Formula  Functional  Remark  Phonon heat capacity Cv(500 K) in the harmonic approximation [kJ/(kg K)]  Phonon heat capacity Cv(600 K) in the harmonic approximation [kJ/(kg K)]
non-crystalline SbTeSe (atomic ratio Sb:Te:Se = 47:24:29)  r2SCAN+rVV10  a learned potential made the glass  0.223  0.224